{"compound": "chalcopyrite BeGeN2", "system": "germanium vacancy", "method": "r2SCAN with HSE06 band edges", "zero-phonon line energy E_ZPL for capture of an electron by the defect with charge -3 [eV]": 0.62, "relaxation energy E_rel (electron capture, initial charge -3) [eV]": 0.59, "mean energy of the phonons coupled to electron capture by a center of charge -3 [meV]": 87, "Huang–Rhys factor (lower bound) for electron capture in the -3 charge state": 6.8, "classical barrier height Eb for radiationless electron capture at defect charge -3 [eV]": 0.00}
{"compound": "Al2SeS2", "space_group": "C2/m", "method": "hybrid DFT (HSE06)", "theoretical electronic band gap [eV]": 2.9}
{"compound": "Am4Pd3Cu", "space_group": "Pmm2", "method": "DFT (r2SCAN)", "nearest-neighbour Pd–Cu distance [angstrom]": 2.62, "shortest Pd–Pd distance [angstrom]": 2.79, "nearest-neighbour Am–Pd distance [angstrom]": 3.02}
{"compound": "DyCu3Mn4O12", "space_group": "Im-3", "method": "r2SCAN+U", "highest NQR transition frequency for O [MHz]": 1.32}
{"compound": "Sc2Ru6BC", "space_group": "Fm-3m", "method": "DFT (r2SCAN)", "Drude plasma frequency [eV]": 3.85, "√⟨v_F²⟩ [×10⁵ m/s]": 2.86, "ρ0λ product [×10⁻¹⁶ Ω m²]": 11.6}
{"compound": "Sr3Rh2O7", "space_group": "Ccce", "method": "DFT (r2SCAN)", "Sr 4d partial density of states at the Fermi level per eV per Sr atom": 0.047, "Rh 4d partial density of states at the Fermi level per eV per Rh atom": 1.20, "O 2p partial density of states at the Fermi level per eV per O atom": 0.26}
{"compound": "amorphous Si20Ge15Te65", "method": "hybrid DFT (HSE06)", "remark": "a learned potential made the glass", "theoretical band gap excluding tail states [eV]": 1.57}
{"compound": "Rb2CeAcTe4", "space_group": "P2/m", "method": "r2SCAN+rVV10", "electron effective mass [m₀]": 29.00}
{"compound": "amorphous As35Ge13Se52", "method": "r2SCAN with HSE06's shift", "remark": "a learned potential made the glass", "index of refraction at 1550 nm": 2.833}
{"compound": "Mn4CoZnN2", "space_group": "P-6m2", "method": "DFT (r2SCAN)", "average atomic basin volume of manganese from Bader analysis [Å3]": 10.3, "average atomic basin volume of cobalt from Bader analysis [Å3]": 14.4, "average atomic basin volume of zinc from Bader analysis [Å3]": 15.7, "average atomic basin volume of nitrogen from Bader analysis [Å3]": 9.6}
{"compound": "Au7Tl2", "space_group": "R-3m", "method": "DFT (r2SCAN)", "net spin moment [μB/atom]": 0.0}
{"compound": "NaMnMoF6", "space_group": "P-31c", "method": "r2SCAN+U", "heat of formation [eV atom⁻¹]": -2.9}
{"compound": "Ag2ZnSnS4 (103) on top of CuInS2 (103)", "method": "r2SCAN+rVV10 with HSE06 band edges", "valence-band edge of the film above that of the substrate [eV]": -0.341, "conduction-band edge of the film above that of the substrate [eV]": -0.204}
{"compound": "BaTaRhO6", "space_group": "P312", "system": "chlorine atom occupying an oxygen lattice site, 16.7% Cl-doped", "method": "DFT (PBEsol)", "theoretical largest energy gap near the Fermi level [eV]": 1.302, "theoretical highest occupied to lowest unoccupied eigenvalue gap [eV]": 0.000}
{"compound": "BiTiNbO6", "space_group": "P1", "system": "T = 300 K", "method": "DFT (r2SCAN)", "phonon frequency below which 50% of the heat is carried for a grain size of 100 nm [cm⁻¹]": 51, "phonon frequency below which 90% of the heat is carried for a grain size of 100 nm [cm⁻¹]": 322}
{"compound": "LiMnF3", "space_group": "R3c", "method": "r2SCAN+U", "net magnetization μ_0M due to spin canting [mT]": 3.5}
{"compound": "ordered Mg0.5Hg0.5Te", "space_group": "I-42d", "system": "tellurium-on-mercury antisite defect", "method": "hybrid DFT (HSE06)", "(2+/+) double donor level above the valence band [eV]": 0.35, "(2+/+) double donor level below the conduction band [eV]": 1.28, "(+/0) donor level above the valence band [eV]": 0.51, "(+/0) donor level below the conduction band [eV]": 1.13, "(0/2-) transition level above the valence band [eV]": 1.34, "(0/2-) transition level below the conduction band [eV]": 0.30}
{"compound": "rhombohedral InSe (0001) on rhombohedral Al2O3 (0001)", "method": "r2SCAN+rVV10", "work of separation [J/m2]": 0.37, "smallest cross-interface atomic separation [angstrom]": 2.79, "interface dipole [eV]": -0.29}
{"compound": "Y3MnAl3Si2", "space_group": "P-62m", "method": "DFT-LDA", "remark": "not the ground state", "net spin moment [μB/atom]": 0.2}
{"compound": "VO2 (vanadium dioxide)", "space_group": "Pnma", "method": "hybrid DFT (HSE06)", "theoretical electronic band gap [eV]": 1.6, "experiment": "VO2 (monoclinic, P21/c): band gap = 0.7 eV (low-temperature semiconducting phase)"}
{"compound": "ZrS3 (zirconium trisulfide)", "space_group": "P2_1/m", "system": "[010] axis strained by +3%, remaining dimensions unchanged", "method": "r2SCAN+D3(BJ)", "energy relative to the unstrained structure [meV per atom]": 8.787, "longitudinal stress in uniaxial tension (+) or compression (−) [GPa]": 4.370}
{"compound": "NaCeMnWO6", "space_group": "R3m", "method": "r2SCAN+U shifted to the HSE06 gap", "long-wavelength refractive index": 2.14, "ε_inf": 4.59, "index of refraction at 589 nm": 2.24, "long-wavelength birefringence": 0.039, "Δn(589 nm)": 0.036, "optical absorption edge at 1 μm⁻¹ (direct transitions only) [eV]": 2.73}
{"compound": "Sc3Rh4Ga", "space_group": "R-3m", "method": "DFT (r2SCAN)", "electric field gradient Vzz at Ga [×10²¹ V/m²]": -0.19, "asymmetry parameter of the electric field gradient at Ga": 0.00, "modulus of the gallium nuclear quadrupole coupling e²Qq/h [MHz]": 0.781, "highest NQR transition frequency for Ga [MHz]": 0.391}
{"compound": "Ti4NbRu5", "space_group": "P4/mmm", "method": "DFT (r2SCAN)", "remark": "metallic, and in good metals electrons carry most of the heat", "bulk/shear modulus ratio": 2.17, "longitudinal elastic wave velocity (vl) [km s⁻¹]": 6.51, "transverse sound velocity [km s⁻¹]": 3.48, "average speed of sound [km s⁻¹]": 3.89, "Debye temp. [K]": 473, "κL,min [W m⁻¹ K⁻¹]": 1.3}
{"compound": "Nb6AlSn", "space_group": "Pm-3", "method": "DFT (r2SCAN)", "Nb 4d partial density of states at the Fermi level per eV per Nb atom": 1.43, "Al 3p partial density of states at the Fermi level per eV per Al atom": 0.43, "Sn 5s partial density of states at the Fermi level per eV per Sn atom": 0.039, "Sn 5p partial density of states at the Fermi level per eV per Sn atom": 0.33}
{"compound": "BaSm2O3", "space_group": "P-3m1", "method": "DFT-LDA", "theoretical electronic band gap [eV]": 0.0}
{"compound": "Ta3Au2C2", "space_group": "R-3m", "method": "DFT (r2SCAN)", "elongation of the equilibrium crystal shape": 1, "flatness of the Wulff polyhedron": 1.52, "Wulff area ratio A_{hkl}/A_total for the dominant form [%]": 36, "⟨γ⟩_Wulff [J/m2]": 1.57, "energy of formation of a 5 nm nanocrystal [eV atom⁻¹]": -0.299, "sphericity Ψ of the equilibrium particle shape": 0.87}
{"compound": "CeMnCuGe2", "space_group": "I-4m2", "method": "DFT-LDA", "theoretical electronic band gap [eV]": 0.0}
{"compound": "LiNbRuSi", "space_group": "F-43m", "method": "SG4", "remark": "doubtful: the gap is so narrow that the bands may be inverted", "electron effective mass [m₀]": 0.30}
{"compound": "MgNbPd4", "space_group": "C2/m", "method": "DFT (r2SCAN)", "electric field gradient Vzz at Mg [×10²¹ V/m²]": 0.94, "asymmetry parameter of the electric field gradient at Mg": 0.85, "modulus of the magnesium nuclear quadrupole coupling e²Qq/h [MHz]": 4.53, "highest NQR transition frequency for Mg [MHz]": 1.23, "electric field gradient Vzz at Nb [×10²¹ V/m²]": -1.66, "asymmetry parameter of the electric field gradient at Nb": 0.93}
{"compound": "Rb2CdBr4", "space_group": "P2_1/m", "method": "r2SCAN+rVV10 shifted to the HSE06 gap", "long-wavelength refractive index": 1.72, "ε_inf": 2.95, "index of refraction at 589 nm": 1.75, "long-wavelength birefringence": 0.021, "Δn(589 nm)": 0.022, "V-number": 30}
{"compound": "PuCl6", "space_group": "R-3", "method": "r2SCAN+rVV10", "magnetic moment on the plutonium atom [μ_B]": 2.73, "magnetic moment on the chlorine atom [μ_B]": -0.14}